[r²SCAN+U] B2 Ga1 Mn1 O6 in P-1: cell volume = 88.60 Å³, number of atoms in the cell = 10
[DFT-LDA] Al2 B1 La1 Pt2 in P4/mmm: cell volume (6 atoms) = 101.3 Å³, volume per atom = 16.89 Å³
[AM05] full-Heusler CrFe2Ga: cell volume (16 atoms) = 175.5 Å³
[r²SCAN+U] Ba2 Bi1 Ga1 O5 in P21: cell volume = 608.0 Å³, number of formula units Z = 4
[r²SCAN+U] MgNiF4 in Cmmm: cell volume (12 atoms) = 132.1 Å³
[PET-OMAD-S (machine-learned potential)] As1 Ni1 S1 in P213: cell volume (12 atoms) = 177.2 Å³
[MACE-MPA-0 (machine-learned potential)] In2 N3 Y1 in Immm: cell volume = 163.6 Å³, number of atoms in the cell = 12, volume per atom = 13.64 Å³
[r2SCAN meta-GGA] Ca4PtCu3 in Pmm2: cell volume (Z = 1) = 187.2 Å³